Simulation summary

HSE gives YZrPt [P4/nmm] a softest optical mode frequency at q = 0 (negative if unstable) of 68.45 cm-1.
HSE predicts that CsNa<sub>2</sub>Au<sub>3</sub>Sb<sub>2</sub> [R-3m] has a theoretical minimum vertical gap between the valence and conduction bands of 0.58 eV, a theoretical E<sub>g</sub> (with SOC) of 0.24 eV and a theoretical SOC-corrected minimum direct gap of 0.24 eV.
r²SCAN+rVV10 with HSE06 band edges gives a N-on-Se substitution (NSe) in stannite Ag<sub>2</sub>CdGeSe<sub>4</sub> an E(0/1−) - E<sub>VBM</sub> of 0.45 eV and an E<sub>CBM</sub> - E(0/1−) of 0.42 eV.
r²SCAN predicts that Y<sub>3</sub>Ru<sub>2</sub>Sn<sub>3</sub> [C2/m] has a ρ × λ (worst axis) of 27.4 ×10⁻¹⁶ Ω m².
HSE06 + spin-orbit coupling predicts that electrons in HgCd4Te5 [R3m] has a Seebeck coefficient (1e+18 cm⁻³ doping, 900 K) of -318 μV K⁻¹ and a Seebeck coefficient (1e+19 cm⁻³ doping, 900 K) of -150 μV K⁻¹.
LDA predicts that ordered Nb<sub>0.5</sub>Ta<sub>0.5</sub>SiC<sub>2</sub> [P3m1] has a volume per atom of 12.1 Å^3/atom.
r²SCAN predicts that β-TiFeH [Pmma] has a mean imaginary part of the interband dielectric function from 800 to 2500 nm of 29.
r²SCAN gives MgZrIn2 [I4/mmm] a N(E<sub>F</sub>) of 0.49 per eV per atom.
HSE gives tellurium (Te) [P3<sub>1</sub>21] (+1.2% uniaxial deformation along [0001]) a theoretical band gap of 0.84 eV. When unstrained Te (P3121) is measured, the band gap is 0.33 eV (298 K).
GGA-PBEsol predicts that AuCuFe<sub>2</sub>O<sub>4</sub> [P-6m2] (biaxially strained by +2.4% in the (0001) plane, cell otherwise fixed) (remark: doubtful: it relaxed to a cell whose proportions differ from the given one's by over 8%) has an electronic DOS in a window of about ±0.2 eV centered on the Fermi energy of 0.928 states/eV per atom, a spin polarisation in the vicinity of the Fermi level of -89.49 %, a max. atomic spin moment m<sub>s</sub> of 1.024 μB, an E<sub>strain</sub> of 13.07 meV per atom and a mean in-plane normal stress in the tension-positive convention of 8.391 GPa.
r²SCAN predicts that the 99Ru Mössbauer spectrum of Hf<sub>4</sub>TaRu<sub>5</sub> [P4/mmm] has an average Mössbauer isomer shift (IS) referenced to ruthenium metal of -0.09 mm/s.
r²SCAN gives the Ba<sub>4</sub>CaSn<sub>11</sub>O<sub>16</sub>(101) surface [Pm] a surface energy σ of 0.45 J m⁻².
r²SCAN gives K<sub>2</sub>PtSe<sub>2</sub> [Immm] a softest optical mode frequency at q = 0 (negative if unstable) of 65.39 cm-1, a mean electronic dielectric constant ε<sub>∞</sub> of 5.505 and a zero-frequency electronic refractive index (directional average) of 2.346.
r²SCAN gives Sc<sub>8</sub>CuSe<sub>3</sub> [Pm] a number of electrons outside the atoms per formula unit of 0.23.
r²SCAN gives U2RuGa8 [P4/mmm] a perceptual lightness L* of 79, a CIELAB red-green coordinate a* of 1, a CIELAB yellow-blue coordinate b* of 0.00 and a C* of 1.
r²SCAN gives Nb<sub>3</sub>CuC [Cmcm] a N(E<sub>F</sub>) of 0.81 per eV per atom.